Calculated properties

* Tl₂Rb₂Te₂S (space group No. 12): r2SCAN+rVV10 energy above the convex hull 49 meV per atom, cohesive energy of the solid 2.79 eV atom⁻¹, DOS at EF 0.06 per eV per atom, unrenormalized Sommerfeld coefficient γ0 0.98 mJ/(mol K²), theoretical density 5.39 g/cm³, E_form (SOC) -0.717 eV atom⁻¹